Calculations on CaCu in R-3m with r2SCAN+rVV10 yield an average QTAIM atomic volume of Ca of 25.4 Å3 and an average QTAIM atomic volume of Cu of 26.9 Å3. With r2SCAN meta-GGA, we obtain for Ge2 Pd7 Te1 in I4/mmm, no. 139 an average QTAIM atomic volume of Pd of 17.1 Å3, an average QTAIM atomic volume of Ge of 12.7 Å3 and an average QTAIM atomic volume of Te of 20.4 Å3. With r2SCAN meta-GGA, we obtain for In8 Mg1 Sn2 in P4/mmm, no. 123 an average QTAIM atomic volume of Mg of 7.9 Å3, an average QTAIM atomic volume of In of 29.0 Å3 and an average QTAIM atomic volume of Sn of 28.8 Å3. Calculations on C11H19N3O6 in P-1, no. 2 with r2SCAN+rVV10 yield an average QTAIM atomic volume of C of 8.5 Å3, an average QTAIM atomic volume of H of 4.4 Å3, an average QTAIM atomic volume of O of 17.8 Å3 and an average QTAIM atomic volume of N of 12.1 Å3. With r2SCAN meta-GGA, we obtain for Ru3 Sc2 Zr1 in P4/mmm, no. 123 an average QTAIM atomic volume of Sc of 10.1 Å3, an average QTAIM atomic volume of Zr of 12.8 Å3 and an average QTAIM atomic volume of Ru of 22.3 Å3. Calculations on Hf1 Pt2 Y1 in P2_1/m, no. 11 with r2SCAN meta-GGA yield an average QTAIM atomic volume of Y of 15.0 Å3, an average QTAIM atomic volume of Hf of 13.3 Å3 and an average QTAIM atomic volume of Pt of 26.5 Å3. Calculations on Cl6 Rh1 Tl2 in R-3, no. 148 with r2SCAN+rVV10 yield an average QTAIM atomic volume of Tl of 27.5 Å3, an average QTAIM atomic volume of Rh of 12.4 Å3 and an average QTAIM atomic volume of Cl of 25.3 Å3. With r2SCAN meta-GGA, we obtain for Ag1 S4 Zr2 in Fd-3m, no. 227 an average QTAIM atomic volume of Ag of 21.7 Å3, an average QTAIM atomic volume of Zr of 13.1 Å3 and an average QTAIM atomic volume of S of 26.6 Å3.